crystal  space group  method  result
Cd1 I6 Tl4  P4/mnc  PBE+D3  cell volume V 804.8 Å³; number of formula units Z 2
Po1 Se2  C2/m  HSE06+D3(BJ)  cell volume (6 atoms) 162.0 Å³
Cd1 Pb2 Sn1 Te4  R3m  DFT (PBEsol)  unit-cell volume (hexagonal axes, Z = 3) 747.1 Å³; volume per atom 31.13 Å³
N3 W1 Y1  Ama2  MACE-MPA-0 (machine-learned potential)  volume of the conventional unit cell 302.0 Å³; number of formula units Z 4